Computed values

With r2SCAN+SOC, we obtain for InYSeS (space group P-6m2, no. 187) (remark: The undoped crystal's own electrons and holes change the coefficient by 10 μV/K or more up to 10¹⁸ per cm³ at 900 K, and the second set's often at heavier doping and lower temperature too. Those values hang on the gap, and on giving electrons and holes the same relaxation time. r2SCAN usually makes a gap too narrow. HSE06 gives these bands a gap of 1.16 eV) an intrinsic σ/τ along the a axis at 600 K of 0.00042 ×10¹⁸ per Ω m s, an intrinsic σ/τ along the a axis at 900 K of 0.017 ×10¹⁸ per Ω m s, a σcc/τ at zero doping and T = 600 K of 0.00081 ×10¹⁸ per Ω m s and a σcc/τ at zero doping and T = 900 K of 0.030 ×10¹⁸ per Ω m s. With r2SCAN+rVV10, we obtain for La2BiTe (space group I41/amd) a volume per atom of 35.0 Å³/atom. With hybrid DFT (HSE06), we obtain for B on Ga's site next to Si on Ga's site in zinc-blende GaAs (space group F-43m) a net spin moment at charge +1 of 0 μ_B. Calculations on Ca2AuN (space group Cmcm) with r2SCAN+SOC (remark: The undoped crystal's own electrons and holes change the coefficient by 10 μV/K or more up to 10²⁰ per cm³ at 300 K, up to 10²⁰ at 600 K and up to 10²¹ at 900 K, and the second set's often at heavier doping and lower temperature too. Those values, of which some even have their sign reversed, hang on the overlap, and on giving electrons and holes the same relaxation time. r2SCAN can close a real gap. HSE06 gives these bands no gap) yield an intrinsic S at room temperature (DOS scattering model) of -46 uV/K, an intrinsic S at T = 600 K (DOS scattering model) of -35 uV/K and an intrinsic S at T = 900 K (DOS scattering model) of -35 uV/K. With r2SCAN+U shifted to the HSE06 gap, we obtain for FeRaTeO6 (space group P312, no. 149) a zero-frequency electronic refractive index of 2.16, an electronic dielectric constant of 4.68, a n at 589 nm of 2.03, a long-wavelength birefringence of 0.346, a birefringence value (Δn) at λ = 589 nm of 1.166 and a threshold energy for direct absorption of 1 per micrometer of 1.52 eV. With DFT (r2SCAN), we obtain for NbFeNiRu (space group Pmmm) a stiffness matrix element C11 of 336 GPa, a stiffness matrix element C12 of 211 GPa, a stiffness matrix element C13 of 171 GPa, a stiffness matrix element C22 of 293 GPa, a stiffness matrix element C23 of 166 GPa and a stiffness matrix element C33 of 262 GPa. With DFT (r2SCAN), we obtain for Ba2Mg7H18 (space group P-1) an effective mass of electrons at an angle of 14° to [101] of 0.72 m_e, an effective mass of electrons at an angle of 10° to [10−1] of 1.1 m_e and an electron effective mass m* along a direction tilted 5° from the reciprocal axis b* of 2.2 m_e. With r2SCAN+rVV10 shifted to the HSE06 gap, we obtain for C2H8Hg3NSb3Se8 (space group Aem2, no. 39) a zero-frequency electronic refractive index of 2.62, an electronic dielectric constant of 6.87, a n at 589 nm of 2.95, a long-wavelength birefringence of 0.080, a birefringence value (Δn) at λ = 589 nm of 0.119 and a threshold energy for direct absorption of 1 per micrometer of 2.49 eV.